First-principles data

wurtzite GaAs [P63mc] by PET-OMat-S (machine-learned potential) -> volume of the unit cell 95.25 Å³, number of atoms in the cell 4, volume per atom 23.81 Å³
Ga4NbVP2O16 [I-4] by GGA-PBEsol -> volume of the unit cell 843.4 Å³, number of atoms in the cell 48
Al3RhTi2 [P3m1] by GGA-PBEsol -> volume of the unit cell 93.87 Å³, number of atoms in the cell 6
Pb4SnTe5 [C2/m] by GGA-PBEsol -> volume of the unit cell (Z = 2) 659.1 Å³
HgK2S4Si [I-42m] by WC -> volume of the unit cell 442.9 Å³, number of atoms in the cell 16
Au5CuY6 [Cmmm] by r²SCAN -> volume of the unit cell (24 atoms) 545.3 Å³
C49 zirconium disilicide by r²SCAN -> volume of the unit cell 201.0 Å³, number of formula units Z 4, volume per atom 16.75 Å³
PdSi3Sr [I4mm] by GGA-PBE -> volume of the unit cell 188.7 Å³, number of atoms in the cell 10, volume per atom 18.87 Å³